{"formula": "HgCdS2", "sg": "Cm", "xc": "PET-MAD-S 1.6 (machine-learned potential)", "volume of the unit cell [Å³]": 412.4, "number of formula units Z": 4}
{"formula": "MnCo", "sg": "P-6m2", "xc": "LAK", "volume of the unit cell (Z = 1) [Å³]": 21.06}
{"formula": "Nd3Tl", "sg": "Pm-3m", "xc": "r2SCAN", "volume of the unit cell [Å³]": 124.1, "number of formula units Z": 1}
{"formula": "CaZn5O6", "sg": "P3m1", "xc": "MACE-MPA-0 (machine-learned potential)", "volume of the unit cell (Z = 1) [Å³]": 159.5}
{"formula": "W2TaMo3", "sg": "P4mm", "xc": "r2SCAN", "volume of the unit cell [Å³]": 96.38, "number of atoms in the cell": 6, "volume per atom [Å³]": 16.06}
{"formula": "ScTiN2", "sg": "Pmmn", "xc": "PET-OMat-S (machine-learned potential)", "volume of the unit cell [Å³]": 83.68, "number of atoms in the cell": 8}
{"formula": "Si2As2O", "sg": "Cmc21", "xc": "LAK", "volume of the unit cell [Å³]": 424.3, "number of atoms in the cell": 20}
{"formula": "HfSSe", "sg": "P2_1/m", "xc": "r2SCAN+D3(BJ)", "volume of the unit cell (Z = 2) [Å³]": 142.8}
{"formula": "Mn2MoO4", "sg": "P4122", "xc": "r2SCAN+U", "volume of the unit cell (Z = 4) [Å³]": 343.3}
{"formula": "TaWSi", "sg": "Ima2", "xc": "r2SCAN", "volume of the unit cell (12 atoms) [Å³]": 182.8, "volume per atom [Å³]": 15.24}
{"formula": "YPd4As2", "sg": "P42/mnm", "xc": "r2SCAN", "volume of the unit cell [Å³]": 239.4, "number of formula units Z": 2}
{"formula": "Zr2PdSi2", "sg": "C2/m", "xc": "r2SCAN", "volume of the unit cell [Å³]": 341.6, "number of atoms in the cell": 20, "volume per atom [Å³]": 17.08}